DyTa7O19 (P-6c2) / r²SCAN / unit cell volume 664.2 Å³ / number of atoms in the cell 54 / volume per atom 12.30 Å³
orthorhombic Fe3 Ga2 Mn3 (Pmmm, No. 47) / r²SCAN / unit cell volume 104.5 Å³ / number of formula units Z 1